{"compound": "Tb2Ti2O5S2", "space_group": "I4/mmm", "system": "N dopant on a S site, growth conditions giving the lowest defect formation energy", "method": "r²SCAN with HSE06 band edges", "energy of formation for net charge -1 with the electron chemical potential at the VBM [eV]": 3.76}
{"compound": "AgGeSiP3", "space_group": "Cm", "system": "Sb on Ge's site, in the growth that favours it most", "method": "r²SCAN with HSE06 band edges", "energy of formation for net charge +1 with the electron chemical potential at the VBM [eV]": 1.63, "energy of formation for net charge 0 with the electron chemical potential at the VBM [eV]": 1.56, "energy of formation for net charge -1 with the electron chemical potential at the VBM [eV]": 1.61}